CoP [Pnma]
functional: BLYP
unit-cell volume: 98.16 Å³
number of atoms in the cell: 8
volume per atom: 12.27 Å³

Eu(NH3)2Cl2 [C2/m]
functional: r2SCAN+rVV10
unit-cell volume: 329.8 Å³
number of formula units Z: 2
volume per atom: 14.99 Å³

Li2NbSbO6 [R3]
functional: SevenNet-0 (machine-learned potential)
unit-cell volume (hexagonal axes, 30 atoms): 354.4 Å³

Co5Pd3 [R3m]
functional: DFT (r2SCAN)
unit-cell volume (hexagonal axes, 24 atoms): 302.3 Å³
volume per atom: 12.60 Å³

SrPd2Si2 [P4/nmm]
functional: DFT (r2SCAN)
unit-cell volume: 185.3 Å³
number of atoms in the cell: 10

Ti2Ga [P63/mmc]
functional: DFT (PBEsol)
unit-cell volume: 93.41 Å³
number of atoms in the cell: 6

Hf4Mo5Mn3 [P-6m2]
functional: DFT (r2SCAN)
unit-cell volume: 207.0 Å³
number of atoms in the cell: 12

ScSb3S6 [R-3]
functional: r2SCAN+rVV10
unit-cell volume (hexagonal axes): 1544 Å³
number of atoms in the cell: 60